Within DFT (r2SCAN), TaRhIr (P63/mmc) is found to have a shear elastic modulus of 110 GPa, a Young modulus of 293 GPa, a Poisson's ratio ν of 0.34, a ρ_calc of 17.4 g/cm3, a bulk modulus of elasticity of 297 GPa and an A^U of 0.55.

C14 Laves phase Re2Sc was studied in DFT (r2SCAN), where its shear elastic modulus equals 78.4 GPa, its Young modulus equals 212 GPa, its Poisson's ratio ν equals 0.35, its ρ_calc equals 13.5 g/cm3, its bulk modulus of elasticity equals 239 GPa and its A^U equals 0.22.

monoclinic Au2Te3Zr (C2/m, No. 12) was studied in r²SCAN+rVV10, where its shear elastic modulus equals 20.3 GPa, its Young modulus equals 53.4 GPa, its Poisson's ratio ν equals 0.31, its ρ_calc equals 8.87 g/cm3, its bulk modulus of elasticity equals 45.6 GPa and its A^U equals 0.84.

orthorhombic Co7Mn3Si2 (Immm, No. 71) was studied in DFT (r2SCAN), where its shear elastic modulus equals 119 GPa and its Young modulus equals 302 GPa.